Calculated properties

Calculations on MgB [R-3m] with r2SCAN+rVV10 yield a magnetic moment of 0.00 μB per formula unit.
With r2SCAN, we obtain for Na7Pd4As [P4/mmm] a net moment of 0.00 μB/formula unit.
Calculations on W3Ir2ZnC [Fd-3m] with PBEsol yield a net magnetic moment of 0.00 μB per formula unit.
With r2SCAN+rVV10, we obtain for NaOH [I41md] a net magnetic moment of 0.00 μB per formula unit.